First-principles data

α-Li2IrO3 (space group C2/m) / HSE06+D3 / unit-cell volume (Z = 4) 206.9 Å³
W3TiS2Se6 (space group Pm) / PBE+D3(BJ) / volume of the unit cell 233.8 Å³ / number of atoms in the cell 12 / volume per atom 19.48 Å³
Li6HfZr2N6 (space group P-31m) / r²SCAN / volume of the unit cell 150.4 Å³ / number of atoms in the cell 15
AgPdO3 (space group R-3) / GGA-PBEsol / volume of the conventional unit cell (hexagonal axes) 357.6 Å³ / number of atoms in the cell 30
TaMo2CN2 (space group Cm) / PET-OMat-S (machine-learned potential) / cell volume (Z = 2) 126.4 Å³
La3BiO6 (space group R-3) / r²SCAN / volume of the conventional unit cell (hexagonal axes) 1088 Å³ / number of atoms in the cell 60
In4P3Sb (space group R3m) / r2SCAN+D3(BJ)+SOC / unit cell volume (hexagonal axes) 660.9 Å³ / number of formula units Z 3
MnPt2Zn (space group P4/mmm) / r²SCAN / unit-cell volume 58.08 Å³ / number of formula units Z 1 / volume per atom 14.52 Å³
Hg5MnSe2Te4 (space group P3m1) / r2SCAN+rVV10 (remark: not the ground state) / unit cell volume (12 atoms) 386.7 Å³
ordered Cd0.6Hg0.4Te (space group Imm2) / DFT-LDA / volume of the conventional unit cell 668.2 Å³ / number of atoms in the cell 20 / volume per atom 33.41 Å³
gratonite (Pb9As4S15) / r2SCAN+rVV10 / unit-cell volume (hexagonal axes, Z = 3) 2135 Å³
TiPdSi (space group F-43m) / PET-OMAD-S (machine-learned potential) / unit cell volume (12 atoms) 196.3 Å³